DFT results

1. titanium(IV) oxide-B, +6.75% shear, axes [001] and [010]: HSE06 hybrid DFT calculated smallest direct gap 4.628 eV, energy relative to the unstrained cell 11.21 meV/atom, shear stress 4.518 GPa; vs observed: unstrained TiO2 (anatase, I41/amd): smallest direct gap = 3.5 eV
2. CuNb3Pd [I4mm]: r2SCAN meta-GGA volume 16 Å³/atom
3. C3Ge2N3Zr8 [P-3m1]: r2SCAN meta-GGA field gradient Vzz (Ge) -20.3 ×10²¹ V/m², field gradient's asymmetry (Ge) 0.00, quadrupole coupling size (Ge) 96.3 MHz, highest NQR line (Ge) 16.1 MHz
4. AgMo5 [P2/m]: DFT (PBEsol) volume 16 Å³/atom